First-principles data

DFT (r2SCAN) predicts that Na3Zn2RuO6 in C2/m has a unit cell volume (24 atoms) of 258.7 Å³. vdW-DF3-opt1 predicts that Zr2Se in P63/mmc has a volume of the conventional unit cell of 127.8 Å³ and a number of formula units Z of 2.